* La2FeAlO6 (R-3): rSCAN (remark: other calculations of this phase find no net moment) magnetic moment per formula unit 5.0 μB
* HfZr5N8 (#166): r2SCAN meta-GGA magnetic moment per formula unit 0.00 μB
* FeNi5Al6 (#65): r2SCAN meta-GGA magnetic moment per formula unit 1.72 μB
* CaGeTe2 (Pm): r²SCAN+rVV10 magnetic moment per formula unit 0.00 μB
* Tb2Mo2C3 (#12): r2SCAN meta-GGA (remark: 4f moments left out) magnetic moment per formula unit 0.00 μB
* Fe4Pd2AlBi (#160): DFT (PBEsol) (remark: another spin order may be lower) magnetic moment per formula unit 10.14 μB
* LaTiGe (P4/nmm): r²SCAN+rVV10 magnetic moment per formula unit 0.41 μB
* RbAsCl6 (#148): r²SCAN+rVV10 magnetic moment per formula unit 0.00 μB
* Ni5RhPt4 (P4/mmm): r2SCAN meta-GGA magnetic moment per formula unit 7.01 μB
* Na4Fe3OsO12 (#2): r²SCAN+U magnetic moment per formula unit 12.88 μB
* LuNi2B2C (I4/mmm): vdW-DF3-opt2 magnetic moment per formula unit 0.00 μB
* Be7H4Te5 (#1): r²SCANh magnetic moment per formula unit 0.00 μB
* InVO3 (#24): r²SCAN+U (remark: the magnetic order is undecided) magnetic moment per formula unit 2.0 μB
* NiCoSe2 (#166): SCAN (remark: another spin order may be lower) magnetic moment per formula unit 0.80 μB
* Ni4SnO8 (R-3m): r2SCAN meta-GGA (remark: another spin order may be lower) magnetic moment per formula unit 4.00 μB
* Cs2BiCuCl6 (#166): r²SCAN+rVV10 magnetic moment per formula unit 0.00 μB
* KAgIrF6 (#149): r2SCAN meta-GGA magnetic moment per formula unit 0.00 μB
* OsAsP (#10): r2SCAN meta-GGA magnetic moment per formula unit 0.00 μB
* CoNi3 (#166): MS-PBEl magnetic moment per formula unit 3.85 μB
* Ti2Ru2Si (#164): r2SCAN meta-GGA magnetic moment per formula unit 0.00 μB
* yttrium monotelluride (#194): DFT (PBE) magnetic moment per formula unit 0.00 μB
* MnCo2Pd (#99): PBEsol+SOC (remark: another spin order may be lower) magnetic moment per formula unit 7.41 μB
* Li2ZnO2 (#5): HSE06 hybrid DFT magnetic moment per formula unit 0.00 μB
* Ni6Au3Zn2Cu (#12): LDA+SOC (remark: another spin order may be lower) magnetic moment per formula unit 1.28 μB
* EuAlF4Cl (#59): PBE+U (remark: another spin order may be lower) magnetic moment per formula unit 7.0 μB
* CaYAu (F-43m): r2SCAN meta-GGA magnetic moment per formula unit 0.00 μB
* Na6MnS4 (#186): r2SCAN meta-GGA magnetic moment per formula unit 0.00 μB
* Hf3Re2N (#213): r2SCAN meta-GGA magnetic moment per formula unit 0.00 μB
* uranium nitride chloride (#129): LDA+U (remark: other calculations of this phase find no net moment) magnetic moment per formula unit 2.00 μB
* Hf2BiN (P63/mmc): r2SCAN meta-GGA magnetic moment per formula unit 0.00 μB
* TiVO4 (I-4m2): revTPSS magnetic moment per formula unit 1.00 μB
* NiAg (#65): DFT (PBE) magnetic moment per formula unit 0.26 μB